Calculated properties

formula; symmetry; theory; result
Nb₂O₅ (niobium pentoxide); Pmmn; r2SCAN; "conventional cell volume 196.4 Å³; number of atoms in the cell 14"
Cs₂MnCl₄F₂; I4/mmm; r2SCAN+rVV10; "conventional cell volume (Z = 2) 472.5 Å³; volume per atom 26.25 Å³"
Ag₂SnTe₂S; Cc; r2SCAN; conventional cell volume (24 atoms) 719.8 Å³
CoPt3Ni4; C2/m; EAM (force field); conventional cell volume (16 atoms) 194.6 Å³
LaTiVO6; P3; r2SCAN; "conventional cell volume 115.6 Å³; number of formula units Z 1; volume per atom 12.84 Å³"
zinc-blende boron phosphide; F4̄3m; PW91; "conventional cell volume 94.07 Å³; number of atoms in the cell 8; volume per atom 11.76 Å³"
Pd8AuGe2; C2/m; PBEsol; conventional cell volume (22 atoms) 327.0 Å³
In₂Al₂N₃Sb; P3m1; r2SCAN+D3(BJ); "conventional cell volume 130.9 Å³; number of atoms in the cell 8"